{"compound": "Ga4Pt2ScY", "space_group": "Amm2", "system": "(001) surface, top layer Sc, then 2 Ga and, on the other side, top layer Y, then 2 Ga", "method": "r2SCAN", "average surface formation energy [J/m^2]": 1.34, "average of the principal surface stresses (mean of both faces, tension positive) [N/m]": 1.0}
{"compound": "SnIr4Sc5", "space_group": "P4/mmm", "method": "r2SCAN", "remark": "metallic, and in good metals electrons carry most of the heat", "K/G": 2.16, "compressional wave velocity [km s⁻¹]": 4.55, "transverse acoustic velocity [km s⁻¹]": 2.43, "average speed of sound [km s⁻¹]": 2.72, "Debye temp. [K]": 309, "minimum lattice thermal conductivity κ_min [W m-1 K-1]": 0.76}
{"compound": "Pd3Au2Bi2", "space_group": "C2/m", "method": "r2SCAN", "number of electrons in occupied 6p states per Bi atom": 3.1, "occupied Bi 6p band centre relative to EF [eV]": -3.91}
{"compound": "K2InBiO", "space_group": "P21/m", "method": "r2SCAN+rVV10", "electron effective mass [mₑ]": 0.17}
{"compound": "PbTe(100) with a RbCl(100) overlayer, lattice match 2", "method": "r2SCAN+rVV10", "interface separation energy [J/m^2]": 0.235, "shortest distance across the interface [Å]": 3.11, "interface dipole Δ [eV]": -0.527}
{"compound": "GaInAg2Te2Se2", "space_group": "Pc", "method": "r2SCAN", "total magnetic moment per atom [μB/atom]": 0.00}
{"compound": "Ga4PtRuSc2", "space_group": "Amm2", "method": "r2SCAN", "ħω_p (intraband, unscreened) [eV]": 4.08, "smallest principal Drude plasma energy ħω_p [eV]": 3.36, "lowest volume plasmon energy Ep [eV]": 14.75, "−ε1/ε2 at 633 nm": 0.09, "solar-weighted absorptance of an optically thick sample [%]": 42, "daylight transmission at 10 nm thickness [%]": 27}
{"compound": "C16H19BrO3", "space_group": "P-1", "method": "r2SCAN+rVV10 shifted to the HSE06 gap", "long-wavelength index of refraction": 1.71, "high-frequency dielectric constant": 2.93, "refractive index n (λ = 589 nm)": 1.75, "static electronic birefringence": 0.255, "double refraction for 589 nm light": 0.293, "Vd": 29}
{"compound": "ZrO2(210) (polar orthorhombic hafnia type) with a Ni(111) overlayer", "method": "r2SCAN+rVV10", "remark": "this method failed a lab check: a work of adhesion's change between two substrates", "work of interfacial separation per unit area [J/m^2]": 1.41, "work of adhesion (capped at twice the metal surface energy) [J/m^2]": 1.41, "Young–Dupré contact angle [°]": 115, "lab value": "Ni on ZrO2: work of adhesion 0.9 J/m² (liquid metal)"}
{"compound": "AlZnPd4Hf2", "space_group": "P-3m1", "method": "r2SCAN", "interband contribution to ε2 at 3 eV": 16, "interband contribution to ε2 at 5 eV": 8.4}
{"compound": "La10OSe14", "space_group": "I41/acd", "method": "r2SCAN0", "calculated lowest direct bandgap [eV]": 3.26}
{"compound": "ZrGeO4", "space_group": "I41/a", "method": "r2SCAN", "energy of the self-trapped electron level below the conduction band edge [eV]": 1.51, "self-trapping energy of the electron polaron [eV]": 0.26, "EST (electron localised on a metal or metalloid) [eV]": 0.26}